{"formula": "RbPdPuTe₃", "sg": "P2₁/m", "xc": "r2SCAN+rVV10", "magnetic moment [μB per atom]": 0.00}
{"formula": "Mn₂TaGa", "sg": "Fm3̄m", "xc": "DFT-r2SCAN", "magnetic moment [μB per atom]": 1.26}
{"formula": "CsCdPuSe₃", "sg": "Cmcm", "xc": "r2SCAN+rVV10", "magnetic moment [μB per atom]": 0.83}
{"formula": "CsLiTcI₆", "sg": "P312", "xc": "r2SCAN+rVV10", "magnetic moment [μB per atom]": 0.00}
{"formula": "Rh2VAl", "sg": "P4/mmm", "xc": "DFT-r2SCAN", "magnetic moment [μB per atom]": 0.00}
{"formula": "TaNiRuRh", "sg": "Pmmm", "xc": "DFT-r2SCAN", "magnetic moment [μB per atom]": 0.04}
{"formula": "ScMg₃Pt₄", "sg": "Pmma", "xc": "DFT-r2SCAN", "magnetic moment [μB per atom]": 0.00}
{"formula": "Yb₂CuOsO₆", "sg": "C2/m", "xc": "r2SCAN+U", "magnetic moment [μB per atom]": 0.00}